First-principles data

crystal	symmetry	method	result
Ba2 F8 Hg1	Immm	r2SCAN	worst-axis ρ0λ 671 ×10⁻¹⁶ Ω m²; degree of transport spin polarisation 80 %
IrIn3F	Cmmm	r2SCAN+rVV10	400–700 nm absorption cross section per volume of a sphere in water in the small-particle limit 15 μm²/μm³; 700–1350 nm absorption cross section per volume of a sphere in water in the small-particle limit 32 μm²/μm³